We ran r2SCAN on a small electron polaron in yttrium trifluoride in P6₃/m and found that its E_trap is 0.99 eV, its energy level below the conduction band minimum is 2.73 eV, its strain energy of the distorted lattice is 1.74 eV and its activation energy for hopping is 0.11 eV.

When MgHfZr in P2₁/m (2 + 2 superlattice) is calculated with HSE06, the density of states N(E) averaged over approximately E_F ± 0.4 eV is 0.437 states/eV per atom.

We ran r2SCAN on ordered Ge₀.₁₈₇₅Si₀.₈₁₂₅ in P1 and found that its heat of formation is 0.01 eV per atom.

We ran PBEsol on orthorhombic beryllium silicon nitride (at 5 GPa) and found that its low-frequency dielectric constant is 8.6.

We ran LAK on Y4Sb2PBi in P4/mmm and found that its theoretical bandgap is 0.00 eV.

We ran r2SCAN on MgNbRuRh in F-43m and found that its theoretical bandgap is 0.00 eV.

We ran r2SCAN on a Sc₃RhC₄(112) slab in Immm (terminated by C over Sc) and found that its C surface-atom displacement along the outward normal, referenced to the slab center is -0.35 angstrom.

When AuBr₂ in P-1 is calculated with r2SCAN with spin–orbit coupling, the r2SCAN E_g w/ SOC is 0.71 eV.